Computed values

1. Mn2Ta3Ti (P4/mmm): DFT-r2SCAN theoretical band gap 0.0 eV
2. AlV2 (I4/mmm): DFT-PBEsol K_0 159 GPa
3. GaNi8Sb2 (C2/m): DFT-r2SCAN hyperbolic bandwidth 0.00 eV, mean imaginary dielectric constant ε₂ due to interband transitions at wavelengths of 800 to 2500 nm 40
4. CdTi (P4/nmm): DFT-r2SCAN ΔH_f -0.1 eV per atom